- Tl2MnIn2Cl6 (space group C2/m): r²SCAN+U+rVV10 VBM-referenced center of mass of the occupied In 5s partial DOS -2.63 eV, number of electrons in occupied 5p states per In atom 0.9, number of electrons in occupied 3p states per Cl atom 5.5, VBM-referenced center of mass of the occupied Cl 3p partial DOS -3.24 eV
- orthorhombic Rb3AuGe4 (space group Pmmn, #59), point defect Ga_Ge, Wyckoff site 4e at 0.25, 0.64, 0.17, growth conditions giving the lowest defect formation energy: r²SCAN with HSE06 band edges defect formation energy E^f for a mid-gap Fermi level 0.54 eV
- monoclinic Mg6GaAl2 (space group C2/c, #15): DFT-r2SCAN ε2 at 0.5 eV excluding the intraband (Drude) term 171, ε2 at 0.75 eV excluding the intraband (Drude) term 124, ε2 at 1 eV excluding the intraband (Drude) term 86, ε2 at 1.25 eV excluding the intraband (Drude) term 55, ε2 at 1.5 eV excluding the intraband (Drude) term 40, ε2 at 2 eV excluding the intraband (Drude) term 20
- Ga5RuO4 (space group P-1): DFT-r2SCAN ΔEf -1.42 eV atom⁻¹
- trigonal Ca2In2S5 (space group P-3m1, #164): HSE06 with spin–orbit coupling undoped thermopower S at 900 K with relaxation time inversely proportional to the DOS -916 μV/K
- orthorhombic Fr2MnTiS4 (space group Fddd, #70): r²SCAN+rVV10 principal EFG component Vzz at the Ti site -2.03 ×10²¹ V/m², Ti quadrupolar asymmetry parameter ηQ 0.47, Ti quadrupolar coupling magnitude 12.1 MHz, Ti NQR frequency ν_NQR (highest line) 2.54 MHz, principal EFG component Vzz at the S site 2.16 ×10²¹ V/m², S quadrupolar asymmetry parameter ηQ 0.14
- CdGeP0.5As1.5 (space group I-42d, #122), randomly mixed alloy: DFT-HSE06 calculated Eg^SOC 0.77 eV, calculated Eg bowing factor 0.13 eV
- orthorhombic CoGaAl2 (space group Cmcm, #63): DFT-r2SCAN volume-normalised absorption cross-section of a small spherical particle in water over 400–700 nm 7.5 μm²/μm³, volume-normalised absorption cross-section of a small spherical particle in water over 700–1350 nm 3.6 μm²/μm³
- trigonal SrAlIO6 (space group P312, #149): DFT-r2SCAN bulk modulus K 108 GPa
- tetragonal Al2SeS2 (space group I41md, #109): r²SCAN+rVV10 cell volume per atom 24.0 A^3/atom
- MgRu4Sn6 (space group I-42m): DFT-r2SCAN plasma frequency 1.25 eV, root-mean-square Fermi velocity 1.62 ×10⁵ m/s, bulk resistivity × electron mean free path 63.3 ×10⁻¹⁶ Ω m², minimum plasma energy ħω_p 1.04 eV, maximum plasma energy ħω_p 1.59 eV, resistivity–mean free path product along the best axis 39.7 ×10⁻¹⁶ Ω m²
- Ba4InTaO8 (space group Cmmm), at 600 K: DFT-r2SCAN phonon thermal conductivity (κph) 1.8 W/(m·K), lattice contribution to thermal conductivity in the isotopically pure limit 1.8 W/(m·K), κL at 100 nm grain size 1.5 W/(m·K), phonon thermal diffusivity 0.74 mm²/s, CV 2.39 MJ/(m³ K), anharmonic linewidth/frequency (heat-capacity-weighted, %) 7.8
- Ni8ZnP2 (space group P-1): DFT-r2SCAN g(EF) 0.63 per eV per atom
- maricite NaFePO4, at 300 kelvin: r²SCAN+U median mean free path of heat carriers 14 nm, thermal-conductivity-weighted median phonon group velocity 3.0 km/s, median phonon scattering time for heat-carrying modes 3.8 ps
- rhombohedral Ni3RhO6 (space group R-3, #148): DFT-HSE06 calculated energy gap for one spin direction 4.14 eV
- SiGe (space group Iba2): HSE12s cell volume per atom 19.4 A^3/atom
- tetragonal Ba2GeAs4 (space group I-42d, #122): r²SCAN+rVV10 volumetric mass density 5.23 g cm⁻³, cohesive energy Ec 3.82 eV atom⁻¹
- tetragonal HfPdPtCu (space group I-4m2, #119): DFT-r2SCAN volume-normalised absorption cross-section of a small spherical particle in water over 400–700 nm 11 μm²/μm³, volume-normalised absorption cross-section of a small spherical particle in water over 700–1350 nm 4.4 μm²/μm³
- tetragonal NbWPt14 (space group P4/mmm, #123): DFT-r2SCAN plasma frequency 4.45 eV, root-mean-square Fermi velocity 3.84 ×10⁵ m/s, bulk resistivity × electron mean free path 10.9 ×10⁻¹⁶ Ω m², minimum plasma energy ħω_p 3.06 eV, maximum plasma energy ħω_p 5.00 eV, resistivity–mean free path product along the best axis 9.13 ×10⁻¹⁶ Ω m²
- KNb3O8 (space group Cmcm), at 300 K: DFT-r2SCAN ω at 50% κph accumulation (100 nm grains) 87 1/cm, ω at 90% κph accumulation (100 nm grains) 397 1/cm
- tetragonal Bi14MoO24 (space group I4/m, #87): DFT-r2SCAN Mo–O nearest-neighbor distance 1.84 Å, Bi–O nearest-neighbor distance 2.08 Å
- tetragonal SrRh2Ge2 (space group I4/mmm, #139), (101) facet, outermost layer a half-occupied layer of Sr, subsurface Rh: DFT-r2SCAN WF 2.74 eV
- rhombohedral H6SeSBr2 (space group R3m, #160), ε_biax = +1% in the (0001) plane: HSE06+BSE binding energy of the lowest zero-momentum exciton 0.734 eV, lowest dipole-allowed exciton energy 4.844 eV, real part of the complex refractive index at 589 nm with excitonic effects 2.252
- rhombohedral TlAl3(BO3)4 (space group R32, #155): r²SCAN with spin–orbit coupling energy separation of the spin-split valence bands 8 meV, spin-orbit-induced spin splitting in the conduction band 0.00 meV